r2SCAN run on NiB₂O₄ (space group C2/c), FM configuration finished: net spin moment = 0.29 μB/atom
r2SCAN run on CaNb₄O₁₁ (space group P6₃22), neutral Ca-site vacancy (V_Ca), in the calcium-rich limit finished: total magnetic moment change ΔM = 0.0 Bohr magnetons
r2SCAN run on Zr₃ZnAl₃ (space group C2/m) finished: reflectivity (450 nm) = 45 %, reflectivity (550 nm) = 46 %, reflectivity (633 nm) = 49 %, reflectivity (650 nm) = 49 %
r²SCAN with HSE06 band edges run on ZnWN2 (space group P63/mmc), W on Zn's site, in equilibrium with the phases into which the crystal would decompose (remark: further charges may be stable) finished: defect formation energy E^f for a mid-gap Fermi level = 3.09 eV